DFT results

Ag₅Cu [Amm2], (010) surface, slab thickness = 8.4 Å | HSE12 | density of states within about 0.2 eV of the Fermi level: 0.233 states/eV per atom